First-principles data

PBE+D3(BJ) gives rocksalt NaF in Fm-3m a unit cell volume (8 atoms) of 98.93 Å³.
DFT-r2SCAN predicts that Bi1 Lu2 N1 in P4/nmm has a unit cell volume of 174.3 Å³ and a number of formula units Z of 2.
SevenNet-0 (machine-learned potential) predicts that Ag4 Cu1 Mo3 in P2/m has a unit cell volume of 128.8 Å³, a number of atoms in the cell of 8 and a volume per atom of 16.11 Å³.
r2SCAN+rVV10 predicts that Cd1 Cl2 O2 Pb2 in C2/m has a unit cell volume (Z = 2) of 299.3 Å³.
HSEsol predicts that Au1 Si1 in Immm has a unit cell volume (8 atoms) of 140.1 Å³.
DFT-HSE06 predicts that Cu2 Hg1 S2 Se1 Si1 Te1 in Cm has a unit cell volume of 359.6 Å³ and a number of atoms in the cell of 16.
PET-OMat-S (machine-learned potential) gives Mo7 V1 in P4/mmm a unit cell volume of 123.8 Å³ and a number of formula units Z of 1.
PET-MAD-S 1.6 (machine-learned potential) predicts that As1 Cu1 Se1 Te1 in R3m has a unit cell volume (hexagonal axes, Z = 3) of 312.4 Å³.
rev-vdW-DF2 predicts that Bi2 Se4 Si1 in R-3m has a unit cell volume (hexagonal axes) of 556.9 Å³ and a number of atoms in the cell of 21.
PBE+D3(BJ) gives Ga1 In2 Se3 in P1 a unit cell volume (12 atoms) of 331.5 Å³.
DFT-PBEsol predicts that Ba4 Br2 C2 Cl1 I1 N4 in P1 (remark: doubtful: it relaxed to a cell whose proportions differ from the given one's by over 8%) has a unit cell volume of 367.6 Å³ and a number of formula units Z of 1.
r2SCAN-L predicts that Ca1 Ru1 Si2 Zn1 in I-4m2 has a unit cell volume (10 atoms) of 168.8 Å³ and a volume per atom of 16.88 Å³.
LAK gives O6 Sc1 Y3 in R-3 a unit cell volume (hexagonal axes, 60 atoms) of 869.5 Å³ and a volume per atom of 14.49 Å³.
AM05 gives Hf3 In1 Mn2 in Cmmm a unit cell volume of 205.1 Å³ and a number of formula units Z of 2.
DFT-PBEsol gives Li3As in Pm-3n a unit cell volume of 115.2 Å³, a number of formula units Z of 2 and a volume per atom of 14.40 Å³.
r2SCAN+rVV10 predicts that HfSn2 in P6222 has a unit cell volume (9 atoms) of 197.9 Å³.